Simulation summary

r²SCAN+U gives Ca₃YTi₄O₁₂ (space group Pm) (remark: metallic, and in good metals electrons carry most of the heat) a Pugh's ratio B/G of 1.95, a P-wave velocity V_P of 8.51 km/s, a S-wave velocity V_S of 4.70 km/s, a mean sound velocity v_m of 5.23 km/s, a θ_D of 696 K and a theoretical minimum κ_L of 2.0 W/(m·K).

DFT (r2SCAN) gives Sc₂BiS (space group R3m) (remark: metallic, and in good metals electrons carry most of the heat) a Pugh's ratio B/G of 2.42, a P-wave velocity V_P of 4.40 km/s, a S-wave velocity V_S of 2.27 km/s, a mean sound velocity v_m of 2.54 km/s, a θ_D of 271 K and a theoretical minimum κ_L of 0.64 W/(m·K).